First-principles data

MnMoF6 (space group No. 2) was studied in r2SCAN+U, where its heat capacity at 50 K and constant volume equals 39.2 J/(mol K), its heat capacity at 100 K and constant volume equals 89.6 J/(mol K), its heat capacity at 200 K and constant volume equals 143.2 J/(mol K), its heat capacity at 298 K and constant volume equals 168.0 J/(mol K), its heat capacity at 600 K and constant volume equals 190.4 J/(mol K) and its heat capacity at 1000 K and constant volume equals 196.0 J/(mol K). In the lab, AlCl3 (C2/m) shows a heat capacity of 91.84 J/(mol K) (298 K). aluminum trichloride (AlCl3) (space group No. 12) was studied in r2SCAN+rVV10, where its heat capacity at 50 K and constant volume equals 18.0 J/(mol K), its heat capacity at 100 K and constant volume equals 46.8 J/(mol K), its heat capacity at 200 K and constant volume equals 77.6 J/(mol K), its heat capacity at 298 K and constant volume equals 88.4 J/(mol K), its heat capacity at 600 K and constant volume equals 96.8 J/(mol K) and its heat capacity at 1000 K and constant volume equals 98.8 J/(mol K). CoMn2TiO6 (space group No. 146) was studied in r2SCAN+U, where its heat capacity at 50 K and constant volume equals 17 J/(mol K), its heat capacity at 100 K and constant volume equals 66 J/(mol K), its heat capacity at 200 K and constant volume equals 148 J/(mol K), its heat capacity at 298 K and constant volume equals 191 J/(mol K), its heat capacity at 600 K and constant volume equals 232 J/(mol K) and its heat capacity at 1000 K and constant volume equals 243 J/(mol K). Within DFT (r2SCAN), CuMg(SO4)2 (space group No. 14) is found to have a heat capacity at 50 K and constant volume of 29 J/(mol K), a heat capacity at 100 K and constant volume of 79 J/(mol K), a heat capacity at 200 K and constant volume of 149 J/(mol K), a heat capacity at 298 K and constant volume of 191 J/(mol K), a heat capacity at 600 K and constant volume of 256 J/(mol K) and a heat capacity at 1000 K and constant volume of 281 J/(mol K). Rb2CaMnF6 (space group No. 225) was studied in r2SCAN+U, where its heat capacity at 50 K and constant volume equals 79 J/(mol K), its heat capacity at 100 K and constant volume equals 148 J/(mol K), its heat capacity at 200 K and constant volume equals 206 J/(mol K), its heat capacity at 298 K and constant volume equals 227 J/(mol K), its heat capacity at 600 K and constant volume equals 243 J/(mol K) and its heat capacity at 1000 K and constant volume equals 247 J/(mol K). Within DFT (r2SCAN), YScO2Se (space group P21/m) is found to have a heat capacity at 50 K and constant volume of 20.5 J/(mol K), a heat capacity at 100 K and constant volume of 50.5 J/(mol K), a heat capacity at 200 K and constant volume of 86.5 J/(mol K), a heat capacity at 298 K and constant volume of 103.0 J/(mol K), a heat capacity at 600 K and constant volume of 118.5 J/(mol K) and a heat capacity at 1000 K and constant volume of 122.5 J/(mol K). Within r2SCAN+rVV10, PTeSe3 (space group No. 14) is found to have a heat capacity at 50 K and constant volume of 55.5 J/(mol K), a heat capacity at 100 K and constant volume of 83.5 J/(mol K), a heat capacity at 200 K and constant volume of 106.5 J/(mol K), a heat capacity at 298 K and constant volume of 115.0 J/(mol K), a heat capacity at 600 K and constant volume of 122.0 J/(mol K) and a heat capacity at 1000 K and constant volume of 123.5 J/(mol K). Mg15Si (space group No. 187) was studied in DFT (r2SCAN), where its heat capacity at 50 K and constant volume equals 86 J/(mol K), its heat capacity at 100 K and constant volume equals 235 J/(mol K), its heat capacity at 200 K and constant volume equals 344 J/(mol K), its heat capacity at 298 K and constant volume equals 373 J/(mol K), its heat capacity at 600 K and constant volume equals 392 J/(mol K) and its heat capacity at 1000 K and constant volume equals 397 J/(mol K). Na3Sn2ClF6 (space group No. 167) was studied in DFT (r2SCAN), where its heat capacity at 50 K and constant volume equals 80 J/(mol K), its heat capacity at 100 K and constant volume equals 164 J/(mol K), its heat capacity at 200 K and constant volume equals 242 J/(mol K), its heat capacity at 298 K and constant volume equals 270 J/(mol K), its heat capacity at 600 K and constant volume equals 292 J/(mol K) and its heat capacity at 1000 K and constant volume equals 296 J/(mol K). Within r2SCAN+rVV10, Bi2MgSe4 (space group R-3m) is found to have a heat capacity at 50 K and constant volume of 78.4 J/(mol K), a heat capacity at 100 K and constant volume of 134.4 J/(mol K), a heat capacity at 200 K and constant volume of 162.4 J/(mol K), a heat capacity at 298 K and constant volume of 168.7 J/(mol K), a heat capacity at 600 K and constant volume of 172.9 J/(mol K) and a heat capacity at 1000 K and constant volume of 174.3 J/(mol K). Mg5VO6 (space group No. 12) was studied in r2SCAN+U, where its heat capacity at 50 K and constant volume equals 6 J/(mol K), its heat capacity at 100 K and constant volume equals 52 J/(mol K), its heat capacity at 200 K and constant volume equals 164 J/(mol K), its heat capacity at 298 K and constant volume equals 223 J/(mol K), its heat capacity at 600 K and constant volume equals 277 J/(mol K) and its heat capacity at 1000 K and constant volume equals 290 J/(mol K). Measurements on SrO2 (I4/mmm) find a heat capacity of 69 J/(mol K) (298 K). Within DFT (r2SCAN), strontium peroxide (SrO2) (space group No. 15) is found to have a heat capacity at 50 K and constant volume of 12.0 J/(mol K), a heat capacity at 100 K and constant volume of 33.3 J/(mol K), a heat capacity at 200 K and constant volume of 54.3 J/(mol K), a heat capacity at 298 K and constant volume of 62.4 J/(mol K), a heat capacity at 600 K and constant volume of 70.8 J/(mol K) and a heat capacity at 1000 K and constant volume of 73.2 J/(mol K). Ta2RuPtSn2 (space group No. 122) was studied in DFT (r2SCAN), where its heat capacity at 50 K and constant volume equals 43.2 J/(mol K), its heat capacity at 100 K and constant volume equals 99.6 J/(mol K), its heat capacity at 200 K and constant volume equals 133.8 J/(mol K), its heat capacity at 298 K and constant volume equals 142.2 J/(mol K), its heat capacity at 600 K and constant volume equals 147.6 J/(mol K) and its heat capacity at 1000 K and constant volume equals 148.8 J/(mol K). Mg2In (space group No. 189) was studied in DFT (r2SCAN), where its heat capacity at 50 K and constant volume equals 25.8 J/(mol K), its heat capacity at 100 K and constant volume equals 51.3 J/(mol K), its heat capacity at 200 K and constant volume equals 67.5 J/(mol K), its heat capacity at 298 K and constant volume equals 71.4 J/(mol K), its heat capacity at 600 K and constant volume equals 73.8 J/(mol K) and its heat capacity at 1000 K and constant volume equals 74.4 J/(mol K). Within DFT (r2SCAN), Cu2ZnHfS4 (space group No. 121) is found to have a heat capacity at 50 K and constant volume of 62.4 J/(mol K), a heat capacity at 100 K and constant volume of 112.0 J/(mol K), a heat capacity at 200 K and constant volume of 164.0 J/(mol K), a heat capacity at 298 K and constant volume of 181.6 J/(mol K), a heat capacity at 600 K and constant volume of 194.4 J/(mol K) and a heat capacity at 1000 K and constant volume of 197.6 J/(mol K). SrGeS2 (space group No. 6) was studied in DFT (r2SCAN), where its heat capacity at 50 K and constant volume equals 30.4 J/(mol K), its heat capacity at 100 K and constant volume equals 62.8 J/(mol K), its heat capacity at 200 K and constant volume equals 86.8 J/(mol K), its heat capacity at 298 K and constant volume equals 93.2 J/(mol K), its heat capacity at 600 K and constant volume equals 98.0 J/(mol K) and its heat capacity at 1000 K and constant volume equals 99.2 J/(mol K).